Calculated properties

r2SCAN+rVV10 run on Br2 Ge1 Y2 (space group R-3m, #166) finished: ΔEf = -1.70 eV/atom
DFT-r2SCAN run on AgPdF3 (space group P21/m) finished: effective mass of electrons = 1.90 m_0
DFT-r2SCAN run on SrV2H6 (space group P6/mmm) finished: incompressibility = 53 GPa
r2SCAN+U run on Ca2 Cu1 F6 (space group P42/mnm, #136) finished: fully spin-polarised energy range at the top of the valence band = 0.54 eV, conduction band edge splitting ΔEc between spin channels = 2.87 eV